Simulation summary

Crystal	Symmetry	Case	Functional	Remark	Result
PbCa3O4	Pm-3m	-	HSE06	-	formation enthalpy -2.44 eV/atom
Al3Ge	Pm-3m	-	vdW-DF2	doubtful	average Fermi velocity 9.040 10⁵ m/s
orthorhombic CuKSe<sub>3</sub>Zr	Cmcm	Al substituting for Zr (AlZr)	HSE06	-	acceptor ionization energy (−/0) 0.00 eV; (−/0) level's depth below the conduction band minimum 1.01 eV
VFe4Pd	F-43m	-	r2SCAN	-	real part of the dielectric constant at a wavelength of 633 nm -0.24; imaginary part of the dielectric function at 633 nm 25